Simulation summary

HSE predicts that TaNb2MoC4 (P1) (Cm order) (remark: doubtful: it includes the strain energy of another functional's geometry) has an energy relative to the C2/m order of -5.542 meV/atom.